Simulation summary

Calculations on Ta3AsP2 (P-6m2, hexagonal) with GGA-PBEsol yield a mean density of states in a window of roughly ±0.2 eV centred on EF of 0.155 states/eV per atom, an isotropic shear modulus μ (Hill approximation) of 127.6 GPa, a Hill Young's modulus EH of 317.3 GPa, a C11 of 294.3 GPa, a C12 of 118.9 GPa and a C13 of 163.5 GPa. With HISS, we obtain for CoPt3Ni4 (Imm2) (+2% biaxial strain in the (100) plane, other dimensions held) a mean density of states in a window of roughly ±0.2 eV centred on EF of 0.250 states/eV per atom, a spin polarization near the Fermi level of -28.49 % and a largest atomic spin magnetic moment of 2.432 μ_B. Calculations on PdTe5 (C2/m, monoclinic) (-2% biaxial strain in the (001) plane) with WC yield a mean density of states in a window of roughly ±0.2 eV centred on EF of 0.216 states/eV per atom. Calculations on the GdPt2Si2 (100) surface (P4/nmm, tetragonal) (8.3 Å film) with BEEF-vdW yield a mean density of states in a window of roughly ±0.2 eV centred on EF of 0.503 states/eV per atom, a spin polarization near the Fermi level of -35.10 % and a largest atomic spin magnetic moment of 6.751 μ_B. With HSE, we obtain for NbW5Mo (Fmm2, orthorhombic) (+2.25% biaxial strain in the (001) plane) a mean density of states in a window of roughly ±0.2 eV centred on EF of 0.336 states/eV per atom, a ΔE vs. the undeformed cell of 24.26 meV atom⁻¹ and a mean in-plane stress (negative in compression) of 10.23 GPa. Calculations on Rh2CuAl5 (Pm, monoclinic) with DFT-LDA yield a mean density of states in a window of roughly ±0.2 eV centred on EF of 0.274 states/eV per atom. With r²SCAN, we obtain for A15 Cr3Ge a mean density of states in a window of roughly ±0.2 eV centred on EF of 0.717 states/eV per atom. With DFT-LDA, we obtain for Sc3Sb2Te (P-3m1) (on the lattice of Y3Sb2Te) a mean density of states in a window of roughly ±0.2 eV centred on EF of 0.433 states/eV per atom.